First-principles data

We ran r2SCAN on monoclinic CuCoZr2 in P21/m and found that its elastic constant C44 is 60.0 GPa, its elastic constant C55 is 21.0 GPa, its elastic constant C66 is 74.7 GPa, its elastic constant C15 is 9.6 GPa, its elastic constant C25 is 10.5 GPa and its elastic constant C35 is -9.3 GPa.

We ran r2SCAN+rVV10 on P21212 Pd7Se4(100) on Pmc21 AlInN2(010) [wurtzite (10-10)] and found that its shortest interatomic distance across the interface is 1.93 Å.